Computed values

Task: estimate the GGA-PBEsol result for Cu2 Ge1 Li1 in Fm-3m.
Answer: unit cell volume (16 atoms) 195.7 Å³

Task: estimate the PBE+D3(BJ) result for 1T-HfSe2 in P-3m1.
Answer: unit cell volume (Z = 1) 72.85 Å³

Task: estimate the r²SCAN result for SnSi3O8 in P3221.
Answer: unit cell volume 496.1 Å³ and number of formula units Z 3

Q: What does PET-MAD-S 1.6+D3(BJ) (machine-learned potential) give for B4 P3 Sb1 in P-43m?
A: The unit cell volume (Z = 1) is 103.3 Å³ and the volume per atom is 12.92 Å³.